First-principles data

compound, space group, functional, result
Al2 S1 Se1, P-6m2, PBE+D4, unit cell volume 183.2 Å³; number of formula units Z 2
W, Im-3m, SevenNet-0 (machine-learned potential), unit-cell volume 32.47 Å³; number of atoms in the cell 2